crystal & space group & system & method & remark & formation energy [eV per atom] \\
\hline
Sb2 Sr1 V1 & R-3m & - & revTPSS & doubtful: it includes the strain energy of another functional's geometry & -0.38 \\
LaRhSn & C2/m & - & r2SCAN meta-GGA & - & -0.94 \\
Ga2 P1 Sb1 & I-42d & - & r2SCAN meta-GGA & - & -0.34 \\
Al5 V1 & P6322 & - & r2SCAN meta-GGA & - & -0.18 \\
Ir3 Rh3 W2 & Pm & - & r2SCAN meta-GGA & - & -0.33 \\
Dy2 Mn1 O6 Pd1 & P21/c & - & r2SCAN+U & - & -2.67 \\
BaSr2As2 & P-3m1 & - & r2SCAN meta-GGA & - & -1.36 \\
Co12 Sc2 Si7 & P-6 & - & r2SCAN meta-GGA & - & -0.47 \\
Nb3 Ru8 Ta1 Ti4 & R-3m & - & r2SCAN meta-GGA & - & -0.56 \\
Ga3 Ni2 Ti3 & P-62m & - & r2SCAN meta-GGA & - & -0.51 \\
Cs2Se2 & Immm & - & r2SCAN+rVV10 & - & -1.14 \\
OsAlO4 & P21/c & - & DFT-LDA & doubtful: it includes the strain energy of another functional's geometry & -2.20 \\
N2 S1 Ti3 & P63/mmc & - & r2SCAN meta-GGA & - & -1.77 \\
Ti2TaC2 & R-3m & - & r2SCAN meta-GGA & - & -0.81 \\
Br8 In2 Pb1 Th1 & P2/m & - & r2SCAN+rVV10 & - & -1.26 \\
Ba2ScSbO6 & Fm-3m & - & r2SCAN meta-GGA & - & -2.95 \\
Pb1 S4 Sn1 Zn2 & R3m & - & HSE06 hybrid DFT & doubtful: it includes the strain energy of another functional's geometry & -0.46 \\
Au1 La1 Se3 Sr1 & Pnma & - & r2SCAN+rVV10 & - & -1.75 \\
Mg2 S3 Zn1 & Cmc21 & - & r2SCAN meta-GGA & - & -1.42 \\
As1 B1 Ba1 Pt2 & I4mm & - & r2SCAN meta-GGA & - & -0.59 \\
scheelite-type lithium scandium tetrafluoride & - & - & r2SCAN meta-GGA & - & -3.90 \\
Gd1 H2 I4 La1 & C2/m & - & rVV10 & - & -1.54 \\
In1 Se2 Te1 & P42212 & - & r2SCAN+rVV10 & - & -0.30 \\
Ta1 W1 & Cmmm & - & r2SCAN+rVV10 & - & -0.06 \\
AlTa2Te4 & P21/c & - & r2SCAN+rVV10 & - & -0.47 \\
Al7 As6 P1 & R3m & - & r2SCAN meta-GGA & - & -0.64 \\
Ca2CuIn3 & P3m1 & - & r2SCAN meta-GGA & - & -0.41 \\
Mg4PdRh & Cmmm & - & vdW-DF3-opt2 & - & -0.45 \\
CdS0.114Se0.886 & P63mc & random mixed crystal & r2SCAN+rVV10 & - & -0.73 \\
Co1 Pt1 Si1 & Pnma & - & r2SCAN meta-GGA & - & -0.47 \\
O6 Sn1 Sr2 Y1 & P21/c & - & r2SCAN meta-GGA & - & -2.74 \\
LaRuGa5 & P4/mmm & - & PET-OMAD-S (machine-learned potential) & - & -0.48 \\